Calculated properties

At the r2SCAN meta-GGA level, Y$_3$NiAl$_3$Sn$_2$ (P$\bar{6}$2m, no. 189) shows an E_above_hull of 52 meV per atom, an E$_{coh}$ of 4.50 eV/atom, a density of states at the Fermi energy of 0.53 per eV per atom, an unenhanced Sommerfeld coefficient γ of 11.25 mJ/(mol K²), a volumetric mass density of 5.53 g cm⁻³ and a DFT+SOC formation energy of -0.686 eV/atom.
According to r2SCAN meta-GGA, Pt$_3$AgAu$_2$ (P$\bar{3}$m1, no. 164) has an E_above_hull of 27 meV per atom, an E$_{coh}$ of 4.47 eV/atom, a density of states at the Fermi energy of 0.43 per eV per atom, an unenhanced Sommerfeld coefficient γ of 6.12 mJ/(mol K²), a volumetric mass density of 18.56 g cm⁻³ and a DFT+SOC formation energy of -0.009 eV/atom.
According to r2SCAN meta-GGA, Sr$_6$MgZn$_2$ (Immm, no. 71) has an E_above_hull of 19 meV per atom, an E$_{coh}$ of 1.80 eV/atom, a density of states at the Fermi energy of 0.83 per eV per atom, an unenhanced Sommerfeld coefficient γ of 17.55 mJ/(mol K²) and a volumetric mass density of 3.10 g cm⁻³.
According to r2SCAN meta-GGA, MnFe6Al3 (P21/m) has an E_above_hull of 69 meV per atom, an E$_{coh}$ of 4.35 eV/atom, a density of states at the Fermi energy of 0.49 per eV per atom, an unenhanced Sommerfeld coefficient γ of 11.6 mJ/(mol K²) and a volumetric mass density of 6.24 g cm⁻³.
At the r2SCAN meta-GGA level, LaAgAuGe$_2$ (I$\bar{4}$m2, no. 119) shows an E_above_hull of 0.0 meV per atom, an E$_{coh}$ of 4.19 eV/atom, a density of states at the Fermi energy of 0.26 per eV per atom, an unenhanced Sommerfeld coefficient γ of 3.10 mJ/(mol K²), a volumetric mass density of 9.38 g cm⁻³ and a DFT+SOC formation energy of -0.597 eV/atom.
At the r2SCAN meta-GGA level, Ti$_4$GaC$_2$P (P$\bar{6}$m2, no. 187) shows an E_above_hull of 47 meV per atom, an E$_{coh}$ of 6.00 eV/atom, a density of states at the Fermi energy of 0.50 per eV per atom, an unenhanced Sommerfeld coefficient γ of 9.44 mJ/(mol K²) and a volumetric mass density of 5.00 g cm⁻³.
At the r2SCAN meta-GGA level, HfRhPd2 (P4/mmm) shows an E_above_hull of 29 meV per atom, an E$_{coh}$ of 5.82 eV/atom, a density of states at the Fermi energy of 0.73 per eV per atom, an unenhanced Sommerfeld coefficient γ of 6.88 mJ/(mol K²), a volumetric mass density of 13.24 g cm⁻³ and a DFT+SOC formation energy of -0.822 eV/atom.
At the r2SCAN meta-GGA level, Ca$_6$Ga$_5$ (Immm, no. 71) shows an E_above_hull of 78 meV per atom, an E$_{coh}$ of 2.86 eV/atom, a density of states at the Fermi energy of 0.60 per eV per atom, an unenhanced Sommerfeld coefficient γ of 15.5 mJ/(mol K²) and a volumetric mass density of 3.37 g cm⁻³.
At the r2SCAN meta-GGA level, NiCu$_7$Zn$_4$ (P$\bar{1}$, no. 2) shows an E_above_hull of 36 meV per atom, an E$_{coh}$ of 3.22 eV/atom, a density of states at the Fermi energy of 0.32 per eV per atom, an unenhanced Sommerfeld coefficient γ of 9.2 mJ/(mol K²) and a volumetric mass density of 8.83 g cm⁻³.
At the r2SCAN meta-GGA level, Ca$_2$AgSi$_3$ (Fmmm, no. 69) shows an E_above_hull of 0.0 meV per atom, an E$_{coh}$ of 4.02 eV/atom, a density of states at the Fermi energy of 0.13 per eV per atom, an unenhanced Sommerfeld coefficient γ of 1.80 mJ/(mol K²) and a volumetric mass density of 3.51 g cm⁻³.
According to r2SCAN meta-GGA, MnRuAs2 (Pmn21) has an E_above_hull of 54 meV per atom, an E$_{coh}$ of 4.19 eV/atom, a density of states at the Fermi energy of 0.46 per eV per atom, an unenhanced Sommerfeld coefficient γ of 4.36 mJ/(mol K²) and a volumetric mass density of 8.08 g cm⁻³.
At the r2SCAN meta-GGA level, CaLaGa2 (Amm2) shows an E_above_hull of 22 meV per atom, an E$_{coh}$ of 3.54 eV/atom, a density of states at the Fermi energy of 0.69 per eV per atom, an unenhanced Sommerfeld coefficient γ of 6.52 mJ/(mol K²) and a volumetric mass density of 4.85 g cm⁻³.